According to r2SCAN, V5W2Cr (I4/mmm) has an energy above hull of 39 meV/atom, a cohesive energy of 5.36 eV/atom, a states at Fermi level of 1.02 per eV per atom, an unenhanced Sommerfeld coefficient of 19.28 mJ/(mol K²), a density of 10.22 g/cm³ and a formation energy with spin-orbit coupling of -0.003 eV/atom.